Calculated properties

Q: What does r2SCAN+rVV10 give for NiRhTe4 (space group C2/m, #12)?
A: The mean Bader charge (Ni) is 0.08 e, the mean Bader charge (Rh) is -0.23 e and the mean Bader charge (Te) is 0.04 e.

Q: What does r2SCAN+rVV10 give for C16H12Cd3N2O16 (space group P-1, #2)?
A: The bulk modulus is 33 GPa.